First-principles data

Sr₂RhTaO₆ in I4/m, O self-interstitial (Oᵢ) by r2SCAN with HSE06 band edges (remark: further charges may be stable) → (1-/0) defect level above the top of the valence band 1.61 eV, (1-/0) defect level below the bottom of the conduction band 1.41 eV, (2-/1-) defect level above the top of the valence band 1.72 eV, (2-/1-) defect level below the bottom of the conduction band 1.30 eV
C₂MgN₂S₂ in P2₁/c by r2SCAN+D3(BJ) → E_f -0.29 eV/atom
RbCrTiV2O8 in Cm by r2SCAN+U → E_f -2.63 eV/atom
Hf₂Nb₂Rh in I4/mmm by r2SCAN → density of electronic states at εF 0.94 per eV per atom
BaSiP₂O₈ in C2/m, -2% uniaxial strain along [010] by r2SCAN → lowest zone-center optical phonon frequency (negative if imaginary) 80.09 cm-1, average high-frequency dielectric constant 2.716, orientationally averaged refractive index in the long-wavelength limit 1.648
AuZnGe in F-43m by PBEsol → θD from elastic constants 154.2 K
AgGaSi₂As₄ in I4̄ by r2SCAN → crystallographic density Dx 4.96 g/cm³, energy relative to competing phases 50 meV atom⁻¹, cohesive energy of the solid 3.44 eV/atom
Ho₃Tl₅ in Cmcm by r2SCAN → number of electrons in occupied 5d states per Ho atom 2.1, mean energy of the filled holmium 5d states measured from the Fermi level -2.16 eV, number of electrons in occupied 6s states per Tl atom 1.3, mean energy of the filled thallium 6s states measured from the Fermi level -6.77 eV, number of electrons in occupied 6p states per Tl atom 2.0, mean energy of the filled thallium 6p states measured from the Fermi level -2.64 eV
MgFeRhPt in F4̄3m by r2SCAN → plasma frequency ωp 4.80 eV, r.m.s. Fermi speed 3.78 ×10⁵ m/s, ρ·λ 12.7 ×10⁻¹⁶ Ω m², transport spin polarization Pt 71 %
CaIn₂P₂(101̄2) (P6₃/mmc)/Sr₂TiO₄(001) (I4/mmm) heterojunction by r2SCAN+rVV10 with HSE06 band edges → Ev(CaIn₂P₂) - Ev(Sr₂TiO₄) 3.54 eV, Ec(CaIn₂P₂) - Ec(Sr₂TiO₄) 1.14 eV
zinc aluminate spinel by r2SCAN → κ_lat along the a axis at 300 K from the phonon Boltzmann equation in r2SCAN 29.10 W/(m K), component of the lattice thermal conductivity tensor along b at 300 K (DFT-r2SCAN, BTE) 29.10 W/(m K), lattice contribution to the c-axis thermal conductivity at 300 K from Boltzmann transport theory at the r2SCAN level 29.10 W/(m K), phonon mean free path at 50% cumulative lattice thermal conductivity at 300 K (BTE, r2SCAN) 108.3 nm, direction-averaged phonon thermal conductivity of the isotopically pure crystal at 300 K from the Boltzmann transport equation with r2SCAN 29.94 W/(m K), relative weight of four-phonon processes in the scattering of heat-conducting phonons at 300 K (r2SCAN Boltzmann transport) 3.0 % [experimental value: thermal conductivity 27.3 W/(m K) (ceramic, 97.0% dense, xenon flash)]
MnPdAuIn in F4̄3m by r2SCAN → D(EF) with spin-orbit interaction 0.36 per eV per atom
CsAgHgS2 in Cmme by r2SCAN+rVV10 → energy above hull (E_hull) 33 meV atom⁻¹, cohesive energy of the solid 2.79 eV/atom, crystallographic density Dx 6.03 g/cm³, SOC-corrected formation energy -0.628 eV/atom
Fe2IrB3 in R32 by HISS → average volume per atom 8.6 Å³ per atom
C12H16MgO8 in P21/c by r2SCAN+rVV10 → Mg phonon band center 331 cm-1, H phonon band center 1677 cm-1, C phonon band center 854 cm-1, O phonon band center 519 cm-1
AgBiSBr₂ in Cmcm by r2SCAN with spin–orbit coupling → band gap Eg including spin-orbit coupling (r2SCAN) 0.46 eV